DFT results

rigid-ion Morse (force field) predicts that MgZnO₂ [No. 7] has a cell volume V of 189.5 Å³ and a number of formula units Z of 4.
r2SCAN+rVV10 gives C7H7ClO2S [P21/c] a cell volume V (72 atoms) of 759.6 Å³ and a volume per atom of 10.55 Å³.
MACE-MPA-0 (machine-learned potential) gives TaTi₃ [No. 225] a cell volume V (Z = 4) of 275.0 Å³.
r2SCAN+rVV10 gives CrSeI [I41md] a cell volume V (24 atoms) of 620.9 Å³.